| formula | symmetry | case | method | result |
|---|---|---|---|---|
| (BixSb1−x)2Te3 (x = 0.2335) | R-3m, rhombohedral | substitutionally disordered alloy | r2SCAN+rVV10 | energy of mixing 1.1 meV atom⁻¹; solid-solution interaction parameter W 0.016 eV per shared site; volumetric mass density 6.65 g/cm3; excess volume relative to Vegard's law -0.1 % |
| Ni0.75Mg0.25MoO4 | P2/c | random alloy | r2SCAN+U | energy of mixing 0.7 meV atom⁻¹; solid-solution interaction parameter W 0.022 eV per shared site; net spin moment ms 0.00 Bohr magnetons per atom; volumetric mass density 5.44 g/cm3; excess volume relative to Vegard's law -0.1 % |
| MgxZn1−xSiN2 (x = 0.375) | Pna21, orthorhombic | substitutionally disordered alloy | r2SCAN meta-GGA | energy of mixing -0.9 meV atom⁻¹; solid-solution interaction parameter W -0.016 eV per shared site; volumetric mass density 4.24 g/cm3; excess volume relative to Vegard's law 0.0 % |
| LuVxRh1−xO3 (x = 0.75) | Pnma, orthorhombic | substitutionally disordered alloy | r2SCAN+U | energy of mixing 0.2 meV atom⁻¹; solid-solution interaction parameter W 0.005 eV per shared site; net spin moment ms 0.30 Bohr magnetons per atom; volumetric mass density 8.69 g/cm3; excess volume relative to Vegard's law 0.0 % |
| Ge0.933Zn0.067Te | R3m | random alloy | r2SCAN+rVV10 | energy of mixing 2.0 meV atom⁻¹; solid-solution interaction parameter W 0.064 eV per shared site; volumetric mass density 6.10 g/cm3; excess volume relative to Vegard's law -0.7 % |
| NbxTb1−xB2 (x = 0.75) | P6/mmm, hexagonal | substitutionally disordered alloy | r2SCAN meta-GGA | energy of mixing -16.2 meV atom⁻¹; solid-solution interaction parameter W -0.260 eV per shared site; volumetric mass density 7.37 g/cm3; excess volume relative to Vegard's law -1.0 % |
| HfxMg1−xB2 (x = 0.75) | P6/mmm, hexagonal | substitutionally disordered alloy | r2SCAN meta-GGA | energy of mixing 31.2 meV atom⁻¹; solid-solution interaction parameter W 0.500 eV per shared site; volumetric mass density 9.10 g/cm3; excess volume relative to Vegard's law 0.3 % |
| (CoxRh1−x)2Si (x = 0.25) | Pnma, orthorhombic | substitutionally disordered alloy | r2SCAN meta-GGA | energy of mixing 11.7 meV atom⁻¹; solid-solution interaction parameter W 0.094 eV per shared site; net spin moment ms 0.26 Bohr magnetons per atom; volumetric mass density 9.24 g/cm3; excess volume relative to Vegard's law 2.2 % |
| HfN1−xCx (x = 0.767) | Fm-3m, cubic | substitutionally disordered alloy | r2SCAN meta-GGA | energy of mixing -62.3 meV atom⁻¹; solid-solution interaction parameter W -0.697 eV per shared site; volumetric mass density 12.89 g/cm3; excess volume relative to Vegard's law 0.2 % |
| Hf2Ge0.25Si0.75 | I4/mcm | random alloy | r2SCAN meta-GGA | energy of mixing 0.7 meV atom⁻¹; solid-solution interaction parameter W 0.010 eV per shared site; volumetric mass density 11.73 g/cm3; excess volume relative to Vegard's law 0.0 % |
| InxGa1−xN (x = 0.75) | P63mc, hexagonal | substitutionally disordered alloy | r2SCAN meta-GGA | energy of mixing 31.4 meV atom⁻¹; solid-solution interaction parameter W 0.335 eV per shared site; volumetric mass density 6.76 g/cm3; excess volume relative to Vegard's law -0.1 % |
| HfxTi1−xS3 (x = 0.233) | P21/m, monoclinic | substitutionally disordered alloy | r2SCAN+rVV10 | energy of mixing 4.5 meV atom⁻¹; solid-solution interaction parameter W 0.102 eV per shared site; volumetric mass density 3.80 g/cm3; excess volume relative to Vegard's law 0.4 % |